Q: What does DFT (r2SCAN) give for EuSiF [R-3m, no. 166] (remark: the magnetic order is undecided)?
A: The max. atomic moment is 6.66 Bohr magnetons, the spontaneous magnetization is 0.00 T, the absolute DOS spin polarization at EF is 0.0 % and the ferromagnetic stabilization energy relative to the lowest competing magnetic order is -2 meV per magnetic atom.

Task: estimate the DFT-LDA result for SnGeO4 [Cmmm] (remark: doubtful: it includes the strain energy of another functional's geometry).
Answer: ΔHf -1.99 eV atom⁻¹

Q: What does r2SCAN+rVV10 give for TlPd3O4 [Fm-3m, no. 225]?
A: The V/N is 13.8 Å3/atom.

Task: estimate the DFT (r2SCAN) result for Ca2ZnPN [P4/mmm, no. 123].
Answer: ΔHf -0.92 eV atom⁻¹

Task: estimate the DFT (r2SCAN) result for BaTiOF4 [C2, no. 5].
Answer: total magnetic moment per atom 0.00 μB per atom

Task: estimate the DFT (r2SCAN) result for Lu3Mg2Ge3 [P63/mcm, no. 193].
Answer: density 7.64 g/cm³, E_coh per atom 4.16 eV atom⁻¹ and D(EF) 0.149 per eV per atom

Task: estimate the DFT (r2SCAN) result for NaPtZn [P4/nmm, no. 129].
Answer: density 8.03 g/cm³, E_coh per atom 3.05 eV atom⁻¹ and D(EF) 0.26 per eV per atom

Task: estimate the PET-OMAD-S (machine-learned potential) result for GaAl2Sb3 [I-4m2, no. 119].
Answer: mean phonon thermal conductivity κph at a temperature of 300 K 31.89 W/m·K, κL (⊥ c, 300 K) 33.35 W/m·K and orientation-averaged phonon thermal conductivity at room temperature for isotopically pure material 32.48 W/m·K

Q: What does an independent-particle absorption spectrum (r2SCAN+rVV10, shifted to HSE06's gap) give for SrSb2O2S2 [P-1]?
A: The double refraction for 589 nm light is 1.637, the index of refraction at 589 nm is 3.53 and the calculated energy of the absorption threshold above the fundamental gap is 0.16 eV.

Task: estimate the DFT-LDA result for SrBi3 [Pm-3m, no. 221].
Answer: V/N 30.1 Å3/atom

Task: estimate the DFT (PBEsol) result for AlAg [P4/nmm, no. 129] (at the lattice parameters of TiAg).
Answer: average distance from each atom to its closest neighbor 2.804 angstrom and mean Al-site bond distance (CN = 12) 2.845 angstrom

Q: What does DFT (PBE) give for GdMg9 [R-3m, no. 166]?
A: The density is 2.59 g/cm³, the formation energy ΔEcp relative to the most competing phases is 31 meV per atom, the E_coh per atom is 1.72 eV atom⁻¹ and the D(EF) is 0.65 per eV per atom.